DFT results

orthorhombic Sn₂CaO₃ in #62 / r2SCAN with spin–orbit coupling / thermopower of the undoped material at 900 K assuming DOS-proportional scattering: -927 μV K⁻¹
zircon-type ZrSiO₄, defect pair of P on the Si site and N on the O site / r2SCAN meta-GGA (remark: N_O–P_Si(+6) may not be converged; N_O(+5) can rearrange into a lower defect; N_O(+5) may not be converged; the host may rearrange around N_O(+5)) / binding energy of the complex (isolated defects minus complex) for N_O••••• + P_Si• ⇌ (N_O–P_Si)••••••: -2.11 eV
cubic Ca₄NaB₃N₆ in #229 / r2SCAN meta-GGA / r2SCAN electronic dielectric constant: 3.98
tetragonal Ga₅RhU in #123, uniaxial [100] strain of +0.8% / GGA-PBEsol (remark: without LO-TO splitting) / maximum zone-center phonon frequency (no LO-TO splitting): 256 1/cm
rhombohedral V₂WC₂ in #166 / r2SCAN meta-GGA / mass density: 9.588 g/cm^3 / mean nearest-neighbour distance: 2.041 Å / unit-cell parameter a: 2.988 Å / cell length c: 20.81 Å / average distance from the W site to its 6 nearest neighbors: 2.180 Å
trigonal CoFe₇Zr₄ in #164 / r2SCAN meta-GGA / maximum local magnetic moment: 2.68 Bohr magnetons / magnetic polarization J: 0.95 T / absolute spin polarisation at the Fermi level: 24 % / energy by which FM order is favored over the best competing order: 64 meV per magnetic atom
rhombohedral TiSi₃C₄ in #160 / HSE06 hybrid DFT / computed band gap: 1.81 eV
tetragonal FeCaAsF / r2SCAN meta-GGA / single-crystal elastic constant C11: 136 GPa / single-crystal elastic constant C12: 46.0 GPa / single-crystal elastic constant C13: 48.3 GPa / single-crystal elastic constant C33: 97.6 GPa / single-crystal elastic constant C44: 44.3 GPa / single-crystal elastic constant C66: 49.0 GPa